r2SCAN meta-GGA gives Sc2Ir3Ga9 (Cmcm) a plasma frequency of 3.44 eV, a root-mean-square Fermi velocity of 5.13 ×10⁵ m/s, a ρ·λ of 23.2 ×10⁻¹⁶ Ω m², a plasma frequency along the direction where it is lowest of 2.61 eV, a ħω_p (max) of 3.89 eV and a ρλ along the most favorable axis of 18.6 ×10⁻¹⁶ Ω m².
r2SCAN meta-GGA gives NRe$_{3}$ (No. 187) a plasma frequency of 6.29 eV, a root-mean-square Fermi velocity of 6.70 ×10⁵ m/s, a ρ·λ of 8.48 ×10⁻¹⁶ Ω m², a plasma frequency along the direction where it is lowest of 5.74 eV, a ħω_p (max) of 7.27 eV and a ρλ along the most favorable axis of 6.20 ×10⁻¹⁶ Ω m².
r2SCAN meta-GGA gives WIr2 (Pnma) a plasma frequency of 2.85 eV, a root-mean-square Fermi velocity of 4.32 ×10⁵ m/s, a ρ·λ of 30.5 ×10⁻¹⁶ Ω m², a plasma frequency along the direction where it is lowest of 2.60 eV, a ħω_p (max) of 3.27 eV and a ρλ along the most favorable axis of 23.4 ×10⁻¹⁶ Ω m².
r2SCAN meta-GGA predicts that Ti$_{8}$Zn (No. 139) has a plasma frequency of 1.92 eV, a root-mean-square Fermi velocity of 1.88 ×10⁵ m/s, a ρ·λ of 26.9 ×10⁻¹⁶ Ω m², a plasma frequency along the direction where it is lowest of 1.90 eV, a ħω_p (max) of 1.93 eV and a ρλ along the most favorable axis of 26.9 ×10⁻¹⁶ Ω m².
r2SCAN meta-GGA predicts that HfPd$_{7}$Sb$_{2}$ (No. 139) has a plasma frequency of 3.09 eV, a root-mean-square Fermi velocity of 4.55 ×10⁵ m/s, a ρ·λ of 28.0 ×10⁻¹⁶ Ω m², a plasma frequency along the direction where it is lowest of 2.68 eV, a ħω_p (max) of 3.28 eV and a ρλ along the most favorable axis of 24.9 ×10⁻¹⁶ Ω m².
r2SCAN meta-GGA predicts that Al$_{2}$Mo$_{2}$V$_{5}$ (No. 2) has a plasma frequency of 2.48 eV, a root-mean-square Fermi velocity of 2.01 ×10⁵ m/s, a ρ·λ of 17.4 ×10⁻¹⁶ Ω m², a plasma frequency along the direction where it is lowest of 2.07 eV, a ħω_p (max) of 2.93 eV and a ρλ along the most favorable axis of 13.0 ×10⁻¹⁶ Ω m².
r2SCAN meta-GGA predicts that Pd8Al2Se (P4/mmm) has a plasma frequency of 2.92 eV, a root-mean-square Fermi velocity of 4.35 ×10⁵ m/s, a ρ·λ of 29.5 ×10⁻¹⁶ Ω m², a plasma frequency along the direction where it is lowest of 2.83 eV, a ħω_p (max) of 3.10 eV and a ρλ along the most favorable axis of 27.7 ×10⁻¹⁶ Ω m².
r2SCAN meta-GGA predicts that EuIn$_{2}$Rh (No. 63) has a plasma frequency of 3.61 eV, a root-mean-square Fermi velocity of 4.07 ×10⁵ m/s, a ρ·λ of 17.5 ×10⁻¹⁶ Ω m², a plasma frequency along the direction where it is lowest of 2.83 eV, a ħω_p (max) of 4.16 eV and a ρλ along the most favorable axis of 12.5 ×10⁻¹⁶ Ω m².
r2SCAN meta-GGA gives Ta14WRu (Cmmm) a plasma frequency of 5.58 eV, a root-mean-square Fermi velocity of 4.78 ×10⁵ m/s, a ρ·λ of 8.10 ×10⁻¹⁶ Ω m², a plasma frequency along the direction where it is lowest of 4.16 eV, a ħω_p (max) of 6.97 eV and a ρλ along the most favorable axis of 5.28 ×10⁻¹⁶ Ω m².
r2SCAN meta-GGA predicts that Ba2LaRh (P4/nmm) has a plasma frequency of 1.95 eV, a root-mean-square Fermi velocity of 3.27 ×10⁵ m/s, a ρ·λ of 45.2 ×10⁻¹⁶ Ω m², a plasma frequency along the direction where it is lowest of 1.82 eV, a ħω_p (max) of 2.01 eV and a ρλ along the most favorable axis of 42.8 ×10⁻¹⁶ Ω m².
r2SCAN meta-GGA gives NiPd$_{6}$Ta (No. 139) a plasma frequency of 3.92 eV, a root-mean-square Fermi velocity of 5.04 ×10⁵ m/s, a ρ·λ of 17.4 ×10⁻¹⁶ Ω m², a plasma frequency along the direction where it is lowest of 3.67 eV, a ħω_p (max) of 4.03 eV and a ρλ along the most favorable axis of 16.7 ×10⁻¹⁶ Ω m².
r2SCAN meta-GGA gives Ga$_{3}$Pt$_{4}$Sr$_{2}$Zr (No. 115) a plasma frequency of 3.09 eV, a root-mean-square Fermi velocity of 3.22 ×10⁵ m/s, a ρ·λ of 18.5 ×10⁻¹⁶ Ω m², a plasma frequency along the direction where it is lowest of 1.54 eV, a ħω_p (max) of 3.62 eV and a ρλ along the most favorable axis of 13.3 ×10⁻¹⁶ Ω m².
r2SCAN meta-GGA predicts that Ba$_{3}$Ca$_{12}$Mg (No. 123) has a plasma frequency of 1.85 eV, a root-mean-square Fermi velocity of 2.39 ×10⁵ m/s, a ρ·λ of 37.9 ×10⁻¹⁶ Ω m², a plasma frequency along the direction where it is lowest of 1.62 eV, a ħω_p (max) of 1.95 eV and a ρλ along the most favorable axis of 35.0 ×10⁻¹⁶ Ω m².
r2SCAN meta-GGA predicts that Al$_{3}$Hf$_{2}$NiRh$_{2}$Ti (No. 38) has a plasma frequency of 2.09 eV, a root-mean-square Fermi velocity of 2.67 ×10⁵ m/s, a ρ·λ of 33.8 ×10⁻¹⁶ Ω m², a plasma frequency along the direction where it is lowest of 1.18 eV, a ħω_p (max) of 3.11 eV and a ρλ along the most favorable axis of 17.6 ×10⁻¹⁶ Ω m².
r2SCAN meta-GGA predicts that Ag$_{3}$La$_{2}$Sn$_{2}$ (No. 12) has a plasma frequency of 3.22 eV, a root-mean-square Fermi velocity of 4.22 ×10⁵ m/s, a ρ·λ of 21.9 ×10⁻¹⁶ Ω m², a plasma frequency along the direction where it is lowest of 2.47 eV, a ħω_p (max) of 3.57 eV and a ρλ along the most favorable axis of 18.8 ×10⁻¹⁶ Ω m².
r2SCAN meta-GGA gives AlHf$_{2}$N MAX phase (No. 194) a plasma frequency of 4.37 eV, a root-mean-square Fermi velocity of 5.90 ×10⁵ m/s, a ρ·λ of 15.7 ×10⁻¹⁶ Ω m², a plasma frequency along the direction where it is lowest of 3.63 eV, a ħω_p (max) of 4.69 eV and a ρλ along the most favorable axis of 14.4 ×10⁻¹⁶ Ω m².